With GGA-PBEsol, we obtain for the point defect V(Si)^{×} (site 2 of 2) in Ta2MoSi2C5 [P3m1, trigonal] (supercell of 40 atoms) a density of states within about 0.4 eV of the Fermi level of 0.433 states/eV per atom.